Computed values

1. Hf6AuAs2 (P-62m): r2SCAN interband ε2 (0.5 eV) 57, interband ε2 (0.75 eV) 24, interband ε2 (1 eV) 25, interband ε2 (1.25 eV) 27, interband ε2 (1.5 eV) 29, interband ε2 (2 eV) 23
2. La10S19 (P4_2/n, no. 86): r2SCAN static permittivity 18.2
3. Cs2C14As3 (P-1): r2SCAN+rVV10 volume 20.1 Å³/atom
4. ScMgRuCu (F-43m, no. 216): r2SCAN unscreened plasma energy of free electrons 3.26 eV, lowest plasmon 12.96 eV, plasmonic quality −ε1/ε2 at 633 nm 0.35, sunlight absorbed by an opaque piece 35 %, daylight through a 10 nm film 32 %, mean interband ε2 from 800 to 2500 nm 64
5. Fe5B2(001) slab (Cmmm, no. 65), terminated by 3 Fe, with Fe2B2 beneath: r2SCAN work function 4.03 eV
6. VAgAu2 (P4/mmm, no. 123): r2SCAN bulk modulus 130 GPa
7. La2Al7 (P-3m1): r2SCAN field gradient Vzz (La) 3.50 ×10²¹ V/m², field gradient's asymmetry (La) 0.00, quadrupole coupling size (La) 17.4 MHz, highest NQR line (La) 3.73 MHz
8. LaYb3S6(10-2) slab (P2_1/m, no. 11), La-terminated, with S beneath: r2SCAN+rVV10 outer atoms move out from slab middle (La) -0.36 Å
9. K4AuBr3 (Cmmm, no. 65): r2SCAN+rVV10 energy above hull 37 meV/atom, cohesive energy 3.01 eV/atom, density 3.50 g/cm³, formation energy with spin-orbit coupling -1.495 eV/atom
10. Al16Ti7OsO40 (Pmm2, no. 25): HSE06 computed band gap 2.04 eV
11. Na2W4O13 (C2/m): r2SCAN volume 13.7 Å³/atom
12. MnP4 (Cc): r2SCAN mean static permittivity 21.9, mean polar phonon 49 meV, mean phonon 42 meV
13. AgAu7Al2 (I4/mmm): r2SCAN states at Fermi level with spin-orbit coupling 0.29 per eV per atom
14. AgBiO2 (P2_1/m, no. 11): r2SCAN+rVV10 nearest neighbours (Ag–O) 2.07 Å, nearest neighbours (Bi–O) 2.11 Å
15. arsenic selenide (C2/m, no. 12), bromine replacing selenium, Wyckoff position 4i (0.47, 0, 0.71), at the chemical potential limit that most favours the defect: r2SCAN+rVV10 with HSE06 band edges formation energy with Fermi level in mid gap 0.72 eV
16. RhIrPt2 (I-4m2): r2SCAN volume 14.6 Å³/atom
17. YMgZn (Pnma): r2SCAN states at the Fermi level per eV per atom of its element (Y 4d) 0.95, states at the Fermi level per eV per atom of its element (Zn 3d) 0.011
18. Ni2BiTe (P-6m2, no. 187): r2SCAN reflectance (450 nm) 47 %, reflectance (550 nm) 54 %, reflectance (633 nm) 65 %, reflectance (650 nm) 66 %
19. AgAlTe2 (I-42d), interstitial Te, in the growth that favours it most: r2SCAN+rVV10 with HSE06 band edges (remark: further charges may be stable) formation energy with Fermi level in mid gap 2.03 eV
20. C28H20Cl6N4 (P-1, no. 2): r2SCAN+rVV10 electron density of states mass 3.1 m_e, effective density of conduction states at 300 K 1.4e+20 per cm³, distance to the next conduction band 0.56 eV, hole mass 1.3 m_e, hole density of states mass 4.6 m_e, effective density of valence states at 300 K 2.5e+20 per cm³
21. FeCu4Al5 (P4/mmm, no. 123): r2SCAN mean Bader charge (Fe) -2.23 e, mean Bader charge (Cu) -1.44 e, mean Bader charge (Al) 1.60 e
22. Ti13Nb4O4N15 (P-3m1, no. 164): r2SCAN computed band gap 0.00 eV
23. Ba5Er8Zn4O21 (I4/m, no. 87): r2SCAN (remark: without LO-TO splitting) top optical phonon 609 cm-1
24. CaC2 (I4/mmm): HSE06 computed band gap 2.65 eV
25. NbS2Br2 (C2/m, no. 12): r2SCAN+rVV10 volume 24.3 Å³/atom
26. YTaRu4Ge2 (P4/mmm, no. 123): HSE06 computed least direct gap 0.61 eV
27. CuGaCrSe4 (P4_122, no. 91): r2SCAN nearest neighbours (Cu–Se) 2.39 Å, nearest neighbours (Cr–Se) 2.52 Å, nearest neighbours (Ga–Se) 2.57 Å
28. CaCu2O3 (Cmmm, no. 65), neutral oxygen vacancy, under O-rich conditions, 4j site with fractional coordinates 0, 0.17, 0.5: r2SCAN defect formation energy 2.56 eV
29. Ca2PtSnO6 (P2_1/c, no. 14), antisite platinum on the tin sublattice: HSE06 transition level above valence band (0/-1) 2.41 eV, transition level below conduction band (0/-1) 0.35 eV
30. Ba4Se3 (R-3m, no. 166): PBEsol elastic constant C33 43.83 GPa, elastic constant C44 7.36 GPa, Poisson's ratio (Hill average) 0.326, longitudinal speed of sound in a polycrystal 2.952 km/s, transverse speed of sound in a polycrystal 1.500 km/s, elastic Debye temperature 146.4 K
31. Ti2Ru3Si (Cmmm, no. 65): r2SCAN colour CIELAB (L*) 80, colour CIELAB (a*) -1, colour CIELAB (b*) -1, colour CIELAB (C*) 2
32. Ba3ZrTi2O9 (P-3m1, no. 164): GW (G0W0@r2SCAN) computed least direct gap 4.05 eV, quasiparticle weight at valence top 0.74, quasiparticle weight at conduction bottom 0.75, computed band gap with spin-orbit coupling 3.84 eV, computed least direct gap with spin-orbit coupling 3.99 eV